{"formula": "Zn3InGaO6", "sg": "R3m", "xc": "r2SCAN + spin-orbit coupling", "undoped Seebeck coefficient at 900 K [μV/K]": -732}
{"formula": "ordered Sc2Se0.5S2.5", "sg": "C2/m", "xc": "r2SCAN + spin-orbit coupling", "remark": "The undoped crystal's own electrons and holes change the coefficient by 10 μV/K or more up to 10¹⁹ per cm³ at 600 K and up to 10²⁰ at 900 K, and the second set's often at heavier doping and lower temperature too. Those values, of which some even have their sign reversed, hang on the gap, and on giving electrons and holes the same relaxation time. r2SCAN usually makes a gap too narrow. HSE06 gives these bands a gap of 0.95 eV", "Seebeck coefficient along the maximum-conductivity direction at zero doping and T = 300 K [μV/K]": -351, "Seebeck coefficient along the maximum-conductivity direction at zero doping and T = 600 K [μV/K]": -274, "Seebeck coefficient along the maximum-conductivity direction at zero doping and T = 900 K [μV/K]": -188, "S (undoped, second-best conducting axis, 300 K) [μV/K]": -511, "S (undoped, second-best conducting axis, 600 K) [μV/K]": -246, "S (undoped, second-best conducting axis, 900 K) [μV/K]": -206}
{"formula": "BiCuZrS4", "sg": "Imma", "xc": "HSE06 + spin-orbit coupling", "undoped Seebeck coefficient at 600 K [μV/K]": -75, "undoped Seebeck coefficient at 900 K [μV/K]": -68}
{"formula": "AgAuF4", "sg": "I4/mcm", "xc": "r2SCAN + spin-orbit coupling", "remark": "The undoped crystal's own electrons and holes change the coefficient by 10 μV/K or more up to 10¹⁹ per cm³ at 900 K, and the second set's often at heavier doping and lower temperature too. Those values hang on the gap, and on giving electrons and holes the same relaxation time. r2SCAN usually makes a gap too narrow. HSE06 gives these bands a gap of 2.66 eV; The holes are so heavy that they may hop rather than move in bands, which the calculation assumes", "undoped Seebeck coefficient at 600 K [μV/K]": -643, "undoped Seebeck coefficient at 900 K [μV/K]": -456}
{"formula": "MgZn2As2", "sg": "P-3m1", "xc": "r2SCAN + spin-orbit coupling", "remark": "The undoped crystal's own electrons and holes change the coefficient by 10 μV/K or more up to 10¹⁹ per cm³ at 600 K and up to 10²⁰ at 900 K, and the second set's often at heavier doping and lower temperature too. Those values, of which some even have their sign reversed, hang on the gap, and on giving electrons and holes the same relaxation time. r2SCAN usually makes a gap too narrow. HSE06 gives these bands a gap of 0.58 eV", "thermoelectric power of the undoped crystal parallel to the a axis at 300 K [μV/K]": -428, "thermoelectric power of the undoped crystal parallel to the a axis at 600 K [μV/K]": -279, "thermoelectric power of the undoped crystal parallel to the a axis at 900 K [μV/K]": -219, "Seebeck coefficient S_c of the undoped material at 300 K [μV/K]": -599, "Seebeck coefficient S_c of the undoped material at 600 K [μV/K]": -332, "Seebeck coefficient S_c of the undoped material at 900 K [μV/K]": -238}
{"formula": "DyP", "sg": "Fm-3m", "xc": "DFT-HSE06", "undoped Seebeck coefficient at 300 K [μV/K]": -6, "undoped Seebeck coefficient at 600 K [μV/K]": -10, "undoped Seebeck coefficient at 900 K [μV/K]": -13}
{"formula": "TiRuGe", "sg": "Ima2", "xc": "HSE06 + spin-orbit coupling", "undoped Seebeck coefficient at 300 K [μV/K]": 5, "undoped Seebeck coefficient at 600 K [μV/K]": 4, "undoped Seebeck coefficient at 900 K [μV/K]": -3}
{"formula": "weberite-type Na2Te2O7", "xc": "r2SCAN + spin-orbit coupling", "remark": "The holes are so heavy that they may hop rather than move in bands, which the calculation assumes", "undoped Seebeck coefficient at 900 K [μV/K]": -820}
{"formula": "La2Te2S", "sg": "Cmc2_1", "xc": "r2SCAN + spin-orbit coupling", "undoped Seebeck coefficient at 900 K [μV/K]": -445}
{"formula": "Cs2SiP2", "sg": "Ibam", "xc": "r2SCAN + spin-orbit coupling", "undoped Seebeck coefficient at 900 K [μV/K]": -161}
{"formula": "NaMgAs", "sg": "P4/nmm", "xc": "HSE06 + spin-orbit coupling", "undoped Seebeck coefficient at 900 K [μV/K]": -639}
{"formula": "ordered BiTe0.5S2.5", "sg": "Cmcm", "xc": "r2SCAN + spin-orbit coupling", "remark": "The undoped crystal's own electrons and holes change the coefficient by 10 μV/K or more up to 10¹⁹ per cm³ at 600 K and up to 10²⁰ at 900 K, and the second set's often at heavier doping and lower temperature too. Those values, of which some even have their sign reversed, hang on the gap, and on giving electrons and holes the same relaxation time. r2SCAN usually makes a gap too narrow. HSE06 gives these bands a gap of 0.59 eV", "thermoelectric power of the undoped crystal parallel to the a axis at 300 K [μV/K]": -412, "thermoelectric power of the undoped crystal parallel to the a axis at 600 K [μV/K]": -261, "thermoelectric power of the undoped crystal parallel to the a axis at 900 K [μV/K]": -206, "undoped thermopower at 300 K with ∇T along b [μV/K]": 274, "undoped thermopower at 600 K with ∇T along b [μV/K]": 213, "undoped thermopower at 900 K with ∇T along b [μV/K]": 199}